{"formula": "Co3Ga", "sg": "#221", "xc": "GGA-PBEsol", "cell volume V [Å³]": 44.14, "number of atoms in the cell": 4}
{"formula": "Cs4KRb3Cd8Sb4As4", "sg": "P1", "xc": "GGA-PBEsol", "unit cell volume (24 atoms) [Å³]": 767.3}
{"formula": "ZrMo2N3", "sg": "#129", "xc": "GGA-PBEsol", "unit-cell volume [Å³]": 125.3, "number of formula units Z": 2, "volume per atom [Å³]": 10.45}
{"formula": "Ti2TaH2", "sg": "#139", "xc": "r²SCAN", "unit cell volume [Å³]": 115.3, "number of formula units Z": 2}
{"formula": "CaV3O6", "sg": "#12", "xc": "r²SCAN", "cell volume [Å³]": 240.6, "number of formula units Z": 2}
{"formula": "LaCoSi3", "sg": "#107", "xc": "r²SCAN", "unit cell volume [Å³]": 167.4, "number of formula units Z": 2}
{"formula": "Rh3Se8", "sg": "#148", "xc": "r²SCAN", "unit cell volume (hexagonal axes, Z = 3) [Å³]": 654.4}
{"formula": "WCu4", "sg": "#139", "xc": "r²SCAN", "unit cell volume [Å³]": 124.3, "number of atoms in the cell": 10}
{"formula": "BaCa2Bi2", "sg": "#164", "xc": "WC", "unit cell volume (5 atoms) [Å³]": 197.4, "volume per atom [Å³]": 39.49}
{"formula": "La2NiN2", "sg": "I4/mmm", "xc": "r²SCAN", "volume of the conventional unit cell (10 atoms) [Å³]": 170.3}
{"formula": "TaZn8", "sg": "#139", "xc": "GGA-PBEsol", "unit cell volume (18 atoms) [Å³]": 263.9, "volume per atom [Å³]": 14.66}
{"formula": "V2W3CN4", "sg": "#156", "xc": "r2SCAN+rVV10", "unit-cell volume [Å³]": 95.84, "number of atoms in the cell": 10, "volume per atom [Å³]": 9.584}
{"formula": "Fe2Pd8Sb", "sg": "#12", "xc": "GGA-PBEsol", "unit-cell volume (Z = 2) [Å³]": 321.7}
{"formula": "Pb2SnMgTeS3", "sg": "P-1", "xc": "HSE", "volume of the unit cell [Å³]": 418.9, "number of atoms in the cell": 16}
{"formula": "CsPdSi", "sg": "#12", "xc": "r²SCAN", "unit cell volume (Z = 4) [Å³]": 474.8}
{"formula": "Ca2Fe2RuO8", "sg": "#5", "xc": "r²SCAN", "unit-cell volume [Å³]": 318.0, "number of atoms in the cell": 26, "volume per atom [Å³]": 12.23}
{"formula": "ScFe4Ga8", "sg": "I4/mmm", "xc": "r²SCAN", "volume of the conventional unit cell (Z = 2) [Å³]": 374.7}
{"formula": "CoNi4Si10", "sg": "#139", "xc": "GGA-PBE", "unit cell volume (30 atoms) [Å³]": 397.7}
{"formula": "HfPt3", "sg": "#166", "xc": "r²SCAN", "cell volume V (hexagonal axes, Z = 9) [Å³]": 577.4, "volume per atom [Å³]": 16.04}
{"formula": "AlB5As6", "sg": "#38", "xc": "GFN1-xTB (tight binding)", "conventional cell volume (24 atoms) [Å³]": 418.3}
{"formula": "Mg4AlSn", "sg": "P4/mmm", "xc": "GGA-PBEsol", "cell volume [Å³]": 149.0, "number of formula units Z": 1}
{"formula": "BVO4", "sg": "#82", "xc": "SCAN", "unit cell volume [Å³]": 170.1, "number of atoms in the cell": 12}
{"formula": "MnInNO", "sg": "#26", "xc": "HSE", "remark": "not the ground state", "volume of the conventional unit cell [Å³]": 116.7, "number of formula units Z": 2}
{"formula": "AuAsS4", "sg": "#2", "xc": "r2SCAN+rVV10", "cell volume V [Å³]": 316.6, "number of atoms in the cell": 12, "volume per atom [Å³]": 26.38}